First-principles data

K₃Cu₂HP₄O₁₄ (No. 2) by r2SCAN → compression modulus 44 GPa
Ag4TeSe5 (I4/m) by r2SCAN → R at λ = 450 nm 52 %, R at λ = 550 nm 59 %, R at λ = 633 nm 60 %, R at λ = 650 nm 59 %